Simulation summary

DFT (r2SCAN) run on AmRbFr2F6 [R-3m] finished: conventional cell volume (hexagonal axes) = 731.1 Å³, number of formula units Z = 3
r2SCAN+rVV10 run on V2Na2Br5Cl [Amm2] (remark: not the ground state) finished: volume of the unit cell = 567.2 Å³, number of formula units Z = 2, volume per atom = 28.36 Å³
hybrid DFT (HSE06) run on HfPb2Se4 [I4/mmm] finished: conventional cell volume = 405.3 Å³, number of formula units Z = 2
GFN1-xTB (tight binding) run on WNb6 [C2/m] finished: unit-cell volume = 258.3 Å³, number of formula units Z = 2
DFT (r2SCAN) run on SrCaSn2TeS3 [Pm] finished: unit cell volume = 230.2 Å³, number of atoms in the cell = 8
r2SCAN+rVV10 run on chromium trioxide [Ama2] finished: volume of the conventional unit cell = 219.2 Å³, number of atoms in the cell = 16, volume per atom = 13.70 Å³
HISS run on NbGa [P21/m] finished: cell volume = 64.84 Å³, number of formula units Z = 2
SevenNet-l3i5 (machine-learned potential) run on hcp potassium finished: volume of the conventional unit cell (2 atoms) = 150.0 Å³, volume per atom = 75.00 Å³
DFT (r2SCAN) run on ZrTi3N2S2 [P3m1] finished: cell volume = 102.9 Å³, number of atoms in the cell = 8
DFT (r2SCAN) run on magnesium metaborate [C2/c] finished: cell volume V (Z = 4) = 247.0 Å³
r2SCAN+rVV10 run on LiNaKAsS4 [I-4] finished: cell volume V = 373.3 Å³, number of atoms in the cell = 16
DFT (r2SCAN) run on Ni2MgLa [Pnma] finished: cell volume V (Z = 4) = 311.7 Å³